rhombohedral MnZrO3 (No. 148)
functional: MS2
magnetic moment: 0.00 μB/formula unit

Na2CuMnF6 (P21/c)
functional: r²SCAN
remark: the magnetic order is undecided
magnetic moment: 4.0 μB/formula unit

tetragonal GdAu9Si2 (No. 141)
functional: PBE+U
magnetic moment: 0.00 μB/formula unit

orthorhombic CoCuPd8 (No. 65)
functional: r²SCAN
remark: another spin order may be lower
magnetic moment: 4.56 μB/formula unit